{"compound": "CuAlTeSe", "space_group": "No. 24", "system": "p-type conduction", "method": "HSE06 with spin–orbit coupling", "S at carrier concentration 1e+18 cm⁻³ and T = 900 K [μV/K]": 686, "S at carrier concentration 1e+19 cm⁻³ and T = 900 K [μV/K]": 489, "S at carrier concentration 1e+20 cm⁻³ and T = 900 K [μV/K]": 300, "S at carrier concentration 1e+21 cm⁻³ and T = 900 K [μV/K]": 148}